First-principles data

| compound | space group | case | theory | remark | S (600 K, doping 1e+18 cm⁻³) [μV K⁻¹] | S (600 K, doping 1e+19 cm⁻³) [μV K⁻¹] | S (600 K, doping 1e+20 cm⁻³) [μV K⁻¹] | S (600 K, doping 1e+21 cm⁻³) [μV K⁻¹] |
|---|---|---|---|---|---|---|---|---|
| ScCuSi | Pnma | holes | r2SCAN + spin-orbit coupling | The undoped crystal's own electrons and holes change the coefficient by 10 μV/K or more up to 10²¹ per cm³ at 300 K, up to 10²¹ at 600 K and up to 10²¹ at 900 K, and the second set's often at heavier doping and lower temperature too. Those values hang on the overlap, and on giving electrons and holes the same relaxation time. r2SCAN can close a real gap. HSE06 gives these bands no gap | 7 | 7 | 9 | 17 |